Calculated properties

DFT-PBEsol run on CoTe2Zn in Pmmm finished: conventional cell volume = 79.95 Å³, number of atoms in the cell = 4
DFT-r2SCAN run on O2Zr in Pnma finished: unit cell volume (12 atoms) = 141.9 Å³, volume per atom = 11.82 Å³